Simulation summary

Compound; Space group; Functional; Remark; Result
LaSc3HfGeN3; Cmcm; r²SCAN; the magnetic order is undecided; net magnetic moment 0.37 μB/formula unit
TiVO4; I-4m2; GGA-PBE; -; total magnetic moment 0.99 μB/formula unit
tetragonal CsAuCl3 perovskite; I4/mmm; HSEsol; -; magnetic moment 0.00 μB per formula unit
NdTiO3Cl; C2/m; HSE; 4f moments left out; total spin moment 0.00 μB per formula unit